First-principles data

| Formula | Symmetry | System | Method | Remark | Result |
|---|---|---|---|---|---|
| GaAlS2Se | Cm | +1% biaxial strain in the (100) plane | DFT (LDA) | - | energy relative to the unstrained cell 1.314 meV/atom; mean in-plane stress, positive in tension 0.956 GPa |
| intermetallic Ba4PtAu | No. 15 | - | r²SCAN+rVV10 | - | formation energy -0.57 eV per atom |
| intermetallic ZrVAg | No. 129 | - | DFT (LDA) | - | density of states within about 0.4 eV of the Fermi level 0.919 states/eV per atom |
| Ba2TeSe3 | Immm | - | r²SCAN+rVV10 | - | volume 33.2 Å³ per atom |
| C4H6MnO6 | No. 19 | - | r²SCAN+U+rVV10 | - | field gradient Vzz (Mn) -2.01 ×10²¹ V/m²; field gradient's asymmetry (Mn) 0.80; quadrupole coupling size (Mn) 16.0 MHz; highest NQR line (Mn) 4.38 MHz |
| lithium thallium cadmium bromide LiTlCdBr4 | No. 11 | - | r²SCAN+rVV10 | - | energy above hull 78 meV/atom; cohesive energy 2.76 eV/atom; density 5.26 g/cm³; formation energy with spin-orbit coupling -1.127 eV/atom |
| intermetallic FeNi2 | No. 141 | - | DFT-r2SCAN | - | states at the Fermi level per eV per atom of its element (Fe 3d) 1.20; states at the Fermi level per eV per atom of its element (Ni 3d) 0.67 |
| celsian (Al2BaSi2O8) | - | - | DFT-r2SCAN | - | bulk modulus 91 GPa |
| rubidium lanthanum zirconium selenide Rb3La3ZrSe8 | No. 166 | - | r²SCAN+rVV10 | - | field gradient Vzz (Rb) -4.57 ×10²¹ V/m²; field gradient's asymmetry (Rb) 0.07; quadrupole coupling size (Rb) 14.8 MHz; highest NQR line (Rb) 7.39 MHz; field gradient Vzz (La) 6.47 ×10²¹ V/m²; field gradient's asymmetry (La) 0.10 |
| CdPbAsSb | I212121 | - | DFT-HSE06 | - | calculated band gap 0.00 eV |
| Mg3Se2S | No. 164 | temperature: 300 | DFT-r2SCAN | - | lattice thermal conductivity along c at 300 K by the Boltzmann equation in r2SCAN 4.66 W/(m K) |
| SmSr2SbO6 | No. 14 | Sr-on-Sm antisite | DFT-HSE06 | 4f levels left out | transition level above valence band (+1/0) 0.65 eV; transition level below conduction band (+1/0) 4.98 eV; transition level above valence band (0/-1) 0.70 eV; transition level below conduction band (0/-1) 4.93 eV |
| nickel uranium oxide NiU3O10 | No. 2 | - | r²SCAN+U | - | nearest neighbours (U–O) 1.84 Å; nearest neighbours (Ni–O) 2.00 Å |
| Si2Te3 | No. 162 | at 300 kelvin | r²SCAN+rVV10 | - | frequency below which heat is carried in 100 nm grains (50%) 41 cm-1; frequency below which heat is carried in 100 nm grains (90%) 72 cm-1 |
| silver cadmium indium sulfide AgCdInS3 | No. 8 | Mn replacing In | r²SCAN+rVV10 with HSE06 band edges | - | zero phonon line (electron capture at charge 0) 0.86 eV |
| KBe2BO3F2 | No. 155 | at 300 kelvin | DFT-r2SCAN | - | frequency below which heat is carried (50%) 326 cm-1; frequency below which heat is carried (90%) 592 cm-1 |
| Ba2AgLiTe2F2 | No. 115 | - | DFT-PBEsol | - | lowest optical phonon at the zone centre (negative if imaginary) 52.54 cm⁻¹ |
| ordered AlSb0.25As0.75 | No. 215 | - | r²SCAN+rVV10 | - | lattice thermal conductivity along a at 300 K by the Boltzmann equation in r2SCAN 52.79 W/(m K); lattice thermal conductivity along b at 300 K by the Boltzmann equation in r2SCAN 52.79 W/(m K); lattice thermal conductivity along c at 300 K by the Boltzmann equation in r2SCAN 52.79 W/(m K); free path beyond which half of the heat is carried at 300 K by the Boltzmann equation in r2SCAN 375.9 nm; mean lattice thermal conductivity with one isotope of each element at 300 K by the Boltzmann equation in r2SCAN 53.67 W/(m K); share of the heat-carrying phonons' scattering that is by four-phonon collisions at 300 K by the Boltzmann equation in r2SCAN 16.0 % |
| CsPH2 | Imm2 | - | r²SCAN+rVV10 | - | electron mass (along c) 0.46 m_e; electron mass (along a) 0.58 m_e; electron mass (along b) 1.2 m_e |
| Pmmn Cu3Sn(100) on Fm-3m Be2C(111) | - | - | r²SCAN+rVV10 | - | shortest distance across 2.17 Å; interface dipole 1.28 eV |
| VPd3 | Pm-3m | neutral Pd vacancy, Pd-rich | DFT-r2SCAN | - | unrelaxed formation energy 1.85 eV |
| potassium sodium silver oxide KNa2AgO2 | No. 139 | - | MACE-MPA-0 (machine-learned potential) | - | elastic constant C44 3.05 GPa; Poisson's ratio (Hill average) 0.371 |
| Se | No. 19 | - | r²SCAN+rVV10 shifted to the HSE06 gap | - | calculated onset above band gap 0.09 eV; onset of direct absorption at 10 per μm 2.51 eV; direct absorption at 589 nm 0.00 per μm; efficiency of an ideal solar cell 0.5 μm thick by direct absorption 14.7 % |
| ZrPo | P63/mmc | - | DFT-r2SCAN | - | plasma frequency 2.62 eV; rms Fermi velocity 4.60 ×10⁵ m/s; resistivity times mean free path 36.6 ×10⁻¹⁶ Ω m²; lowest plasma frequency 2.56 eV; highest plasma frequency 2.74 eV; resistivity times mean free path along best axis 35.2 ×10⁻¹⁶ Ω m² |
| GeSe3 | P21/m | +1.6% biaxial strain in the (001) plane, other dimensions held | rev-vdW-DF2 | - | density of states within about 0.2 eV of the Fermi level 0.065 states/eV per atom; energy relative to the unstrained cell 2.273 meV/atom; mean in-plane stress, positive in tension 0.930 GPa |
| nickel gallium sulfide NiGa2S4 | No. 164 | at 600 kelvin | r²SCAN+rVV10 | - | median speed (heat carriers along the worst direction) 2.3 km/s; median lifetime (heat carriers along the worst direction) 85 ps |
| intermetallic ZrPt4Pd (010) surface | No. 63 | film thickness 11.9 Å | DFT-HSE06 | - | work function 4.66 eV |
| magnesium tin oxide Mg3Sn2O7 | No. 36 | - | DFT-HSE06 | - | calculated band gap 4.24 eV |
| PrH2(110) [Fm-3m] on top of LaAlO3(10-14) [R-3c] | - | - | r²SCAN+rVV10 | this method failed a lab check: work of separation | work of separation 1.72 J/m² |
| strontium gallium tantalum oxide Sr4GaTaO8 | No. 65 | free carriers (electrons) | r²SCAN with spin–orbit coupling | - | Seebeck coefficient at 600 K (doping 1e+18 per cm³) -662 μV/K; Seebeck coefficient at 600 K (doping 1e+19 per cm³) -464 μV/K; Seebeck coefficient at 600 K (doping 1e+20 per cm³) -273 μV/K; Seebeck coefficient at 600 K (doping 1e+21 per cm³) -122 μV/K |
| La2Pd4Pt2P | I4/mmm | - | DFT-r2SCAN | - | calculated band gap with spin-orbit coupling 0.00 eV |
| YAsO3 | No. 148 | - | r²SCAN+rVV10 | - | nearest neighbours (As–O) 1.79 Å; nearest neighbours (Y–O) 2.16 Å |